trigonal MgBe2N2 (P-3m1), temp. 300 K
functional: r²SCAN
phonon frequency below which 50% of the heat is carried: 219 1/cm
phonon frequency below which 90% of the heat is carried: 495 1/cm

orthorhombic ScFe2Si2 (Pbcm), temp. 300 K
functional: r²SCAN
phonon frequency below which 50% of the heat is carried: 112 1/cm
phonon frequency below which 90% of the heat is carried: 229 1/cm

cubic ordered InAs0.875P0.125 (F-43m), temp. 600 K
functional: r2SCAN+rVV10
phonon frequency below which 50% of the heat is carried: 31 1/cm
phonon frequency below which 90% of the heat is carried: 65 1/cm

monoclinic HoMoO4F (P21/c), temp. 600 K
functional: r²SCAN
phonon frequency below which 50% of the heat is carried: 45 1/cm
phonon frequency below which 90% of the heat is carried: 762 1/cm

tetragonal Ca4SiP4 (P42/nmc), temp. 300 K
functional: r²SCAN
phonon frequency below which 50% of the heat is carried: 62 1/cm
phonon frequency below which 90% of the heat is carried: 157 1/cm

tetragonal K2YbMgBi2 (P-4m2), temp. 600 K
functional: r2SCAN+rVV10
phonon frequency below which 50% of the heat is carried: 24 1/cm
phonon frequency below which 90% of the heat is carried: 54 1/cm

rhombohedral Y3IrO6 (R-3), temp. 600 K
functional: r²SCAN
phonon frequency below which 50% of the heat is carried: 57 1/cm
phonon frequency below which 90% of the heat is carried: 150 1/cm

double perovskite La2MgSnO6, temp. 600 K
functional: r²SCAN
phonon frequency below which 50% of the heat is carried: 50 1/cm
phonon frequency below which 90% of the heat is carried: 182 1/cm

cubic K3BiTe3 (P213), temp. 300 K
functional: r2SCAN+rVV10
phonon frequency below which 50% of the heat is carried: 18 1/cm
phonon frequency below which 90% of the heat is carried: 41 1/cm

PbFCl-type praseodymium oxide chloride (P4/nmm), temp. 600 K
functional: r²SCAN
phonon frequency below which 50% of the heat is carried: 85 1/cm
phonon frequency below which 90% of the heat is carried: 408 1/cm

orthorhombic perovskite scandium chromite, temp. 300 K
functional: r2SCAN+U
phonon frequency below which 50% of the heat is carried: 92 1/cm
phonon frequency below which 90% of the heat is carried: 329 1/cm

Heusler Ni2TaGa, temp. 300 K
functional: r²SCAN
phonon frequency below which 50% of the heat is carried: 57 1/cm
phonon frequency below which 90% of the heat is carried: 158 1/cm

Sr7Mn4O15 (P21/c), at 300 K
functional: r2SCAN+U
phonon frequency below which 50% of the heat is carried: 51 1/cm
phonon frequency below which 90% of the heat is carried: 313 1/cm

orthorhombic BiCuNiS3 (P212121), temp. 300 K
functional: r²SCAN
phonon frequency below which 50% of the heat is carried: 25 1/cm
phonon frequency below which 90% of the heat is carried: 70 1/cm

orthorhombic EuH2 (europium dihydride) (Pnma), temp. 300 K
functional: r²SCAN
phonon frequency below which 50% of the heat is carried: 61 1/cm
phonon frequency below which 90% of the heat is carried: 101 1/cm

orthorhombic Mg7SiN6 (Ibam), temp. 300 K
functional: r²SCAN
phonon frequency below which 50% of the heat is carried: 89 1/cm
phonon frequency below which 90% of the heat is carried: 253 1/cm